DFT (r2SCAN) gives orthorhombic CuIrSiS4 in Imma, No. 74 (remark: without LO-TO splitting) a top zone-centre optical mode of 464 1/cm.

PET-OMAD-S (machine-learned potential) predicts that orthorhombic TiVMo2N2 in Imm2, No. 44 has a ΔEf of -0.84 eV/atom.

HSE06 + SOC gives Pt5InP in P4/mmm a Seebeck coefficient Sa of the undoped material at room temperature of 1 μV K⁻¹, a Seebeck coefficient Sa of the undoped material at 600 K of 3 μV K⁻¹, a Seebeck coefficient Sa of the undoped material at 900 K of 4 μV K⁻¹, a Sc (undoped, 300 K) of -4 μV K⁻¹, a Sc (undoped, 600 K) of -8 μV K⁻¹ and a Sc (undoped, 900 K) of -12 μV K⁻¹.

r²SCAN+rVV10 gives amorphous Zn64Sn31Ga5 oxide (remark: a learned potential made the glass; this method failed its lab check; its conductivities tend to be low) an Allen-Feldman thermal conductivity at 600 K of 0.927 W/m-K.

DFT (r2SCAN) predicts that tetragonal TaMn2FeC in P4/mmm, No. 123 has an imaginary dielectric function ε2 (interband only) at 3 eV of 26 and an imaginary dielectric function ε2 (interband only) at 5 eV of 11.

DFT (r2SCAN) gives hexagonal Pd2Sn in P6_3/mmc, No. 194 an atomic volume of 16.8 A^3/atom.

DFT (r2SCAN) gives cubic Pd3In8Ga in Pm-3m, No. 221 a Fermi-level density of states of 0.36 per eV per atom.

DFT (r2SCAN) predicts that cubic zirconium(IV) oxide in Fm-3m, No. 225 has a mean atoms-in-molecules (AIM) basin volume for Zr of 9.7 Å3 and a mean atoms-in-molecules (AIM) basin volume for O of 11.6 Å3.